{"formula": "perovskite calcium hafnium sulfide", "xc": "r²SCAN + SOC", "intrinsic conductivity normalised by the relaxation time τ at 900 K [×10¹⁸ per Ω m s]": 0.00012}
{"formula": "Ca3SnH2", "sg": "No. 63", "xc": "HSE06 + SOC", "ratio of c-axis electrical conductivity to relaxation time at room temperature without doping [×10¹⁸ per Ω m s]": 0.00011, "ratio of c-axis electrical conductivity to relaxation time at 600 K without doping [×10¹⁸ per Ω m s]": 0.050, "ratio of c-axis electrical conductivity to relaxation time at 900 K without doping [×10¹⁸ per Ω m s]": 0.56}
{"formula": "LaYCu2O2Se2", "sg": "No. 99", "xc": "r²SCAN + SOC", "conductivity-to-relaxation-time ratio (undoped, a direction, 900 K) [×10¹⁸ per Ω m s]": 0.00023, "ratio of c-axis electrical conductivity to relaxation time at 900 K without doping [×10¹⁸ per Ω m s]": 8.4e-05}
{"formula": "HgGa2Se2", "sg": "R-3m", "xc": "r²SCAN + SOC", "conductivity-to-relaxation-time ratio (undoped, a direction, 900 K) [×10¹⁸ per Ω m s]": 0.0012, "ratio of c-axis electrical conductivity to relaxation time at 900 K without doping [×10¹⁸ per Ω m s]": 0.0030}
{"formula": "Zn2GeSiAs4", "sg": "I-42m", "xc": "HSE06 + SOC", "intrinsic conductivity normalised by the relaxation time τ at room temperature [×10¹⁸ per Ω m s]": 0.0010, "intrinsic conductivity normalised by the relaxation time τ at 600 K [×10¹⁸ per Ω m s]": 0.11, "intrinsic conductivity normalised by the relaxation time τ at 900 K [×10¹⁸ per Ω m s]": 0.70}
{"formula": "Sr2Cu2ZnO2S2", "sg": "No. 139", "xc": "r²SCAN + SOC", "intrinsic conductivity normalised by the relaxation time τ at 900 K [×10¹⁸ per Ω m s]": 0.0021}
{"formula": "SrCd2As2", "sg": "P-3m1", "xc": "r²SCAN + SOC", "remark": "The undoped crystal's own electrons and holes change the coefficient by 10 μV/K or more up to 10¹⁸ per cm³ at 900 K, and the second set's often at heavier doping and lower temperature too. Those values hang on the gap, and on giving electrons and holes the same relaxation time. r2SCAN usually makes a gap too narrow. HSE06 gives these bands a gap of 0.84 eV", "intrinsic conductivity normalised by the relaxation time τ at 600 K [×10¹⁸ per Ω m s]": 0.0050, "intrinsic conductivity normalised by the relaxation time τ at 900 K [×10¹⁸ per Ω m s]": 0.086}
{"formula": "Nb2Co2GaBi", "sg": "No. 122", "xc": "r²SCAN + SOC", "remark": "The undoped crystal's own electrons and holes change the coefficient by 10 μV/K or more up to 10¹⁹ per cm³ at 900 K, and the second set's often at heavier doping and lower temperature too. Those values hang on the gap, and on giving electrons and holes the same relaxation time. HSE06 gives these bands a gap of 1.25 eV", "conductivity-to-relaxation-time ratio (undoped, a direction, 600 K) [×10¹⁸ per Ω m s]": 0.00046, "conductivity-to-relaxation-time ratio (undoped, a direction, 900 K) [×10¹⁸ per Ω m s]": 0.031, "ratio of c-axis electrical conductivity to relaxation time at 600 K without doping [×10¹⁸ per Ω m s]": 0.00032, "ratio of c-axis electrical conductivity to relaxation time at 900 K without doping [×10¹⁸ per Ω m s]": 0.019}
{"formula": "SrTeSe2", "sg": "No. 6", "xc": "HSE06 + SOC", "intrinsic conductivity normalised by the relaxation time τ at 600 K [×10¹⁸ per Ω m s]": 0.0017, "intrinsic conductivity normalised by the relaxation time τ at 900 K [×10¹⁸ per Ω m s]": 0.044}
{"formula": "cadmium silicon phosphide", "sg": "No. 122", "xc": "r²SCAN + SOC", "intrinsic conductivity normalised by the relaxation time τ at 900 K [×10¹⁸ per Ω m s]": 0.00028}
{"formula": "Sn2TeS6", "sg": "No. 162", "xc": "HSE06 + SOC", "intrinsic conductivity normalised by the relaxation time τ at 900 K [×10¹⁸ per Ω m s]": 0.0028}
{"formula": "marcasite-type iron diphosphide", "xc": "HSE06 + SOC", "intrinsic conductivity normalised by the relaxation time τ at 900 K [×10¹⁸ per Ω m s]": 0.0011}
{"formula": "LiMg2Ga", "sg": "Fm-3m", "xc": "HSE06 + SOC", "intrinsic conductivity normalised by the relaxation time τ at room temperature [×10¹⁸ per Ω m s]": 280, "intrinsic conductivity normalised by the relaxation time τ at 600 K [×10¹⁸ per Ω m s]": 290, "intrinsic conductivity normalised by the relaxation time τ at 900 K [×10¹⁸ per Ω m s]": 300}
{"formula": "Ba5Sn3", "sg": "No. 140", "xc": "r²SCAN + SOC", "remark": "The undoped crystal's own electrons and holes change the coefficient by 10 μV/K or more up to 10²⁰ per cm³ at 300 K, up to 10²⁰ at 600 K and up to 10²¹ at 900 K, and the second set's often at heavier doping and lower temperature too. Those values hang on the overlap, and on giving electrons and holes the same relaxation time. r2SCAN can close a real gap. HSE06 gives these bands no gap", "intrinsic conductivity normalised by the relaxation time τ at room temperature [×10¹⁸ per Ω m s]": 13, "intrinsic conductivity normalised by the relaxation time τ at 600 K [×10¹⁸ per Ω m s]": 17, "intrinsic conductivity normalised by the relaxation time τ at 900 K [×10¹⁸ per Ω m s]": 21}
{"formula": "AsTeSe3", "sg": "No. 11", "xc": "r²SCAN + SOC", "remark": "The undoped crystal's own electrons and holes change the coefficient by 10 μV/K or more up to 10²¹ per cm³ at 300 K, up to 10²¹ at 600 K and up to 10²¹ at 900 K, and the second set's often at heavier doping and lower temperature too. Those values, of which some even have their sign reversed, hang on the overlap, and on giving electrons and holes the same relaxation time. r2SCAN can close a real gap. HSE06 gives these bands no gap", "relaxation-time-normalized electrical conductivity of the undoped crystal along its most conductive axis at room temperature [×10¹⁸ per Ω m s]": 160, "relaxation-time-normalized electrical conductivity of the undoped crystal along its most conductive axis at 600 K [×10¹⁸ per Ω m s]": 160, "relaxation-time-normalized electrical conductivity of the undoped crystal along its most conductive axis at 900 K [×10¹⁸ per Ω m s]": 160, "undoped σ/τ along the second-best conducting axis at room temperature [×10¹⁸ per Ω m s]": 97, "undoped σ/τ along the second-best conducting axis at 600 K [×10¹⁸ per Ω m s]": 95, "undoped σ/τ along the second-best conducting axis at 900 K [×10¹⁸ per Ω m s]": 92}
{"formula": "K2TiS3", "sg": "No. 15", "xc": "r²SCAN + SOC", "relaxation-time-normalized electrical conductivity of the undoped crystal along its most conductive axis at 900 K [×10¹⁸ per Ω m s]": 0.0063, "undoped σ/τ along the second-best conducting axis at 900 K [×10¹⁸ per Ω m s]": 0.00030, "undoped σ/τ along the least conducting axis at 900 K [×10¹⁸ per Ω m s]": 6.4e-05}